compound, symmetry, case, method, remark, result
Au2Pd2Sr3Ge4, Immm, -, r2SCAN meta-GGA, "metallic, and in good metals electrons carry most of the heat", ratio of bulk to shear moduli (K/G) 2.56; longitudinal sound velocity vL 3.78 km s⁻¹; transverse acoustic velocity 1.92 km s⁻¹; average sound speed v_avg 2.15 km s⁻¹; Debye temperature (ΘD) 226 K; κ_min 0.53 W/m-K
CuAgCa2F8, P-1, -, r2SCAN meta-GGA, -, electron effective mass m* 18.00 m_e
zinc phosphorus triselenide, C2/m, -, HSE06 hybrid DFT, -, calculated smallest valence-to-conduction band separation at the same k-point 2.55 eV; calculated band gap with SOC 2.17 eV
Al2CdSeS3, P1, calculated at 600 K, r2SCAN meta-GGA, -, third-order force as a percentage of the second-order force for classical thermal displacements 25; percent 4-phonon contribution to τ⁻¹ of heat-carrying phonons 15; off-diagonal contribution to lattice thermal conductivity in percent 4
Mg6Y3La, P21/m, -, r2SCAN meta-GGA, -, average Bader volume of La 32.4 Å^3; average Bader volume of Y 24.2 Å^3; average Bader volume of Mg 28.2 Å^3
AuPd4Ca2As3, P-4m2, -, r2SCAN meta-GGA, -, electronic DOS at the Fermi energy 0.59 per eV per atom
Cd2MgS3, P-3m1, "biaxial ε∥ = +3%, (0001) plane", DFT (PBEsol), -, energy difference ΔE with respect to the unstrained lattice 14.46 meV per atom; average in-plane stress (tensile positive) 3.940 GPa
Ba3In2Ge2, Immm, -, r2SCAN meta-GGA, -, shortest In–Ge bond length 2.74 Å; shortest Ba–Ge bond length 3.55 Å; shortest Ba–In bond length 3.56 Å
VTi4HfN6, P4/mmm, -, PET-OMAD-S (machine-learned potential), -, C44 114.3 GPa; ν (Hill average) 0.256; longitudinal acoustic velocity (polycrystalline average) 8.017 km s⁻¹; S-wave velocity of the polycrystalline material 4.590 km s⁻¹; Debye temperature from elastic constants 715.0 K
Ga2CaS2Se2, Cccm, -, SevenNet-l3i5 (machine-learned potential), -, enthalpy of formation -1.05 eV per atom
Ga2ScN3, Cmc21, -, r2SCAN meta-GGA, -, "lowest Γ-point phonon frequency excluding acoustic modes (imaginary reported as negative) 99.95 cm^-1; average lattice thermal conductivity at room temperature 56.34 W/m-K; mean phonon thermal conductivity κph at room temperature, excluding phonon-isotope scattering 59.23 W/m-K"
Fe2Cu3CaSb2O12, Pn-3, -, r²SCAN+U, -, shortest Cu–O bond length 1.96 Å; shortest Sb–O bond length 1.99 Å; shortest Fe–O bond length 2.02 Å; shortest Ca–O bond length 2.64 Å
Fe5B2P, I4/mcm, "(101) surface, ending in half a plane of P over Fe", r2SCAN meta-GGA, -, local magnetic moment of the topmost Fe atoms 2.76 Bohr magnetons
PbHfO3, Pbam, -, r²SCAN+rVV10, -, C33 270 GPa; C44 78.7 GPa; C66 88.6 GPa
Ga2In, I4/mmm, "+3% strain along [100], no Poisson relaxation", DFT-LDA, -, calculated VBM–CBM gap 0.00 eV
Hf2Pd/Si (100) interface, -, -, r2SCAN meta-GGA, -, interface energy E_int 0.16 J/m²
Cd16Au7Na6, Fm-3m, -, r2SCAN meta-GGA, -, Au 5d electron count per atom (filled states) 9.8; occupied Au 5d band center relative to the Fermi level -4.75 eV; Cd 4d electron count per atom (filled states) 10; occupied Cd 4d band center relative to the Fermi level -9.29 eV
HfPd2In, Fm-3m, -, PET-OMAD-S (machine-learned potential), -, lowest Γ-point phonon frequency excluding acoustic modes (imaginary reported as negative) 91.34 cm^-1
Sr4As2O, I4/mmm, -, "AMSET without the carriers' screening of phonons (r²SCAN's bands fitted to HSE06's, with spin-orbit coupling)", -, "μh (AMSET, 600 K) 4 cm²/(V s); AMSET-calculated p-type power factor maximized over carrier concentration at 600 K 3.4 μW/(cm K²); thermoelectric power from AMSET for 10¹⁹ holes/cm³ at 600 K 416 uV/K; figure of merit zT at 600 K and optimal hole doping, using an assumed value of κl 0.18; AMSET hole mobility along the second-best axis at 600 K 5 cm²/(V s); polar optical phonon scattering rate of holes in the pure crystal at 600 K 441.3 per ps"
Rh3YSi2, Imma, -, r2SCAN meta-GGA, "metallic, and in good metals electrons carry most of the heat", carrier thermal conductivity at room temperature according to the Wiedemann–Franz law 32 W/m-K; ratio of bulk to shear moduli (K/G) 1.82; longitudinal sound velocity vL 6.38 km s⁻¹; transverse acoustic velocity 3.59 km s⁻¹; average sound speed v_avg 4.00 km s⁻¹; Debye temperature (ΘD) 475 K; κ_min 1.2 W/m-K
niobium monoselenide, P-6m2, -, SOGGA, -, calculated VBM–CBM gap 0.00 eV
Ga3Pu5, I4/mcm, -, r2SCAN meta-GGA, -, Ga 4p electron count per atom (filled states) 1.8; occupied Ga 4p band center relative to the Fermi level -1.58 eV
Cd2TeS, I-42d, -, r²SCAN+SOC, -, intrinsic a-axis thermopower at 600 K -748 uV/K; intrinsic a-axis thermopower at 900 K -504 uV/K; Seebeck coefficient along c at zero doping and T = 600 K -655 uV/K; Seebeck coefficient along c at zero doping and T = 900 K -457 uV/K
CdMgGe2P4, I-4, constrained to the MgCdSi2P4 lattice, r2SCAN meta-GGA, without LO-TO splitting, highest Γ-point phonon frequency 414 cm^-1
AlGd3O, Pm-3m, -, r2SCAN meta-GGA, -, root-mean-square displacement of Gd along one axis at 0 K 0.035 Å; root-mean-square displacement of Al along one axis at 0 K 0.058 Å; root-mean-square displacement of O along one axis at 0 K 0.055 Å
InBNP, P3m1, at 2.5 GPa, LAK, -, average volume per atom 14.1 Å^3/atom
Bi3AgLi2Se6, C2/m, -, r2SCAN meta-GGA, -, average Bader volume of Li 4.2 Å^3; average Bader volume of Ag 20.0 Å^3; average Bader volume of Bi 23.4 Å^3; average Bader volume of Se 32.7 Å^3
ZnMgS2, P3m1, "(11-20)-oriented surface, ZnMgS2-terminated, with ZnMgS2 beneath, from the bulk band edges", r2SCAN meta-GGA, -, conduction band minimum below the vacuum level 3.39 eV
In4LaCa3, R-3m, -, r2SCAN meta-GGA, -, interband contribution to ε2 at 3 eV 7.8; interband contribution to ε2 at 5 eV 4.9
Cu5O2(PO4)2, P-1, -, r2SCAN meta-GGA, -, net magnetization 0.00 Bohr magnetons per atom
Ni3FeGe4, Pm, -, r2SCAN meta-GGA, -, volumetric mass density 8.12 g/cm3; energy relative to the most stable decomposition products 37 meV per atom; atomization energy per atom 4.44 eV per atom; electronic density of states at the Fermi level N(EF) 0.36 per eV per atom
LaSnN, P4/nmm, -, r2SCAN meta-GGA, -, enthalpy of formation -0.77 eV per atom